Simulation summary

Tl₂WSe₄ in C2, no. 5 by r2SCAN → total spin moment 0.00 μB per formula unit
Nb₃Te₄ in P6₃/m, no. 176 by r2SCAN+rVV10 → total spin moment 0.00 μB per formula unit
MoO2 in Fm-3m by r2SCAN → total spin moment 2.00 μB per formula unit
La₃MnSnO₈ in Cmcm, no. 63 by PBE+U (remark: another spin order may be lower) → total spin moment 2.00 μB per formula unit
Hf2ZrFe4As4 in Pm by r2SCAN → total spin moment 0.00 μB per formula unit
AgCu2SbS4 in Pmn21 by optB86b-vdW → total spin moment 0.00 μB per formula unit
Mn3In2TeO12 in C2 by r2SCAN → total spin moment 3.00 μB per formula unit
Ti₂Te₃ in C2/m, no. 12 by r2SCAN → total spin moment 1.98 μB per formula unit
MnIrCoSi in Imm2 by PBEsol (remark: another spin order may be lower) → total spin moment 5.0 μB per formula unit
VOTe in Pmn21 by PBEsol (remark: another spin order may be lower) → total spin moment 1.71 μB per formula unit
TiCo₆Ge₅ in Cmmm, no. 65 by r2SCAN (remark: another spin order may be lower) → total spin moment 5.70 μB per formula unit
Y₅SiS₄ in I4/m, no. 87 by r2SCAN → total spin moment 0.00 μB per formula unit
CoOs3 in Pmmm by r2SCAN → total spin moment 0.26 μB per formula unit